Computed values

L12 Co3Ti
functional: DFT (r2SCAN)
principal component of the electric field gradient at the titanium site: 0.00 ×10²¹ V/m²
principal component of the electric field gradient at the cobalt site: -0.28 ×10²¹ V/m²
asymmetry parameter of the electric field gradient at Co: 0.00
Co quadrupolar coupling constant C_Q (absolute value): 2.80 MHz
highest Co NQR frequency: 0.600 MHz

NiSeO4·H2O (space group C2/c)
functional: r²SCAN+U
remark: without LO-TO splitting
highest phonon wavenumber at q = 0 (without LO–TO splitting): 3238 cm^-1

Sc3Pd4P4 (space group Immm)
functional: DFT (r2SCAN)
imaginary part of the interband dielectric function at 0.5 eV: 20
imaginary part of the interband dielectric function at 0.75 eV: 22
imaginary part of the interband dielectric function at 1 eV: 24
imaginary part of the interband dielectric function at 1.25 eV: 18
imaginary part of the interband dielectric function at 1.5 eV: 19
imaginary part of the interband dielectric function at 2 eV: 18

Mg2N2Zr (space group P-3m1, trigonal), uniaxial [0001] strain of -2%
functional: DFT (r2SCAN)
softest optical mode frequency at q = 0 (negative if unstable): 171.3 cm^-1

Mg4Mo3O12 (space group Pnma, orthorhombic)
functional: r²SCAN+U
occupation n_4d per Mo atom: 3.5
DOS-weighted average of E − E_VBM over occupied Mo 4d states: -5.80 eV
occupation n_2p per O atom: 5.0
DOS-weighted average of E − E_VBM over occupied O 2p states: -4.54 eV

LaPSY (space group R3m, rhombohedral)
functional: DFT-PBEsol
remark: without LO-TO splitting
highest phonon wavenumber at q = 0 (without LO–TO splitting): 302 cm^-1

C18H12F2O6 (space group P2_1/c, monoclinic)
functional: r²SCAN+rVV10
hole effective mass along the b axis: 1.5 m0

LaPt2Si2Zn (space group P-3m1, trigonal)
functional: OFR2
remark: doubtful: it includes the strain energy of another functional's geometry
formation energy per atom: -0.8 eV per atom